| compound | space group | system | theory | remark | result |
|---|---|---|---|---|---|
| orthorhombic Al₅Rh₂Y | Immm, orthorhombic | - | r2SCAN meta-GGA | - | free-carrier plasma energy without interband screening 4.89 eV; lowest principal unscreened plasma frequency 4.22 eV; lowest plasmon energy 16.22 eV; plasmonic quality factor −ε_1/ε_2 at 633 nm 0.24; solar absorptance at zero transmittance 37 %; visible light transmission (VLT) through a 10 nm film 25 % |
| tetragonal RhZrHf₂ | P4/mmm, tetragonal | - | r2SCAN meta-GGA | - | CIELAB lightness L* 82; CIE 1976 a* coordinate -1; b* value 7; C* (CIELAB color) 7 |
| Fm-3m PbS(110) on Pbcn CaB2O4(001) | - | - | r2SCAN+rVV10 | - | ideal work of separation 0.34 J m-2; d_min (film–substrate) 2.70 Å; interfacial dipole energy 0.63 eV |
| tetragonal Ni₉Cr₂Ti | P4/mmm, tetragonal | - | r2SCAN meta-GGA | - | bulk resistivity times mean free path along the axis where the product is largest 27.3 ×10⁻¹⁶ Ω m²; charge-current spin polarization P_j 17 % |
| rhombohedral Ba₂MgB₂O₆ | R-3m, rhombohedral | Li substitutional on Mg (LiMg), in the growth that favours it most | r2SCAN with HSE06 band edges | further charges may be stable | formation energy at the VBM for charge state 0 1.60 eV; formation energy at the VBM for charge state -1 2.55 eV |
| Ba3InBi3 | P63/m | - | r2SCAN+rVV10 shifted to the HSE06 gap | - | calculated onset–gap separation (E_onset − E_gap) 0.40 eV; direct absorption edge (α = 10 μm⁻¹) 1.55 eV; α_dir(589 nm) 20 per μm; theoretical maximum power conversion efficiency of a 0.5 μm thick solar cell from direct absorption 21.1 % |
| tetragonal AlGaSrSe₄ | P4/nbm, tetragonal | neutral Sr vacancy (VSr), Sr-rich | r2SCAN+rVV10 | - | defect formation enthalpy ΔH_f 7.67 eV |
| trigonal Al₃BN₂P₂ | P3m1, trigonal | - | r2SCAN+D3(BJ)-ATM | - | density of states N(E) averaged over approximately E_F ± 0.2 eV 0.033 states/eV per atom |
| tetragonal germanium tetrabromide | I-42m, tetragonal | - | r2SCAN+D3(BJ) | doubtful | m_e* 1.64 m_0 |
| triclinic Fe₄DyBaO₇ | P1, triclinic | at 300 K | r2SCAN+U | - | intragrain lattice thermal conductivity along a for a grain size of 100 nm 0.93 W/(m·K); phonon thermal conductivity in the b direction inside one 100 nm grain 1.3 W/(m·K); intragrain lattice thermal conductivity along c for a grain size of 100 nm 1.1 W/(m·K) |
| orthorhombic Li₃NaGe₂ | Pnma, orthorhombic | - | r2SCAN meta-GGA | - | elastic constant C11 94.9 GPa; elastic constant C12 2.4 GPa; elastic constant C13 3.3 GPa; elastic constant C22 69.0 GPa; elastic constant C23 19.2 GPa; elastic constant C33 65.2 GPa |
| cubic Pd₆LuNaO₈ | Pm-3, cubic | dilute Ir impurity | r2SCAN meta-GGA | it replaces Pd; with a chemical potential of -0.17 eV for the replaced atom | solution enthalpy referenced to the pure solute element 0.57 eV |
| monoclinic Pd₂SeS₃ | P2₁, monoclinic | -2.4% biaxial strain in the (001) plane | M06-SX | - | calculated minimum direct band gap 2.258 eV |
| BiBr3 | R-3 | - | HSE06+D3 | - | elastic constant C33 9.72 GPa; elastic constant C44 2.38 GPa; VRH Poisson's ratio 0.286 |
| trigonal zirconium monochloride | P-3m1, trigonal | ultrathin sheet, 1 layer | DFT-LDA | - | E_vac − E_F 4.71 eV |
| monoclinic CuBa₂O₂I | P2₁/m, monoclinic | - | HSE06 hybrid DFT | - | ε_inf 3.54; refractive index 1.88; optical anisotropy Δn 0.048; reflectance in the transparent region below the gap 0.093; electronic polarizability 18.3 Å³ per formula unit |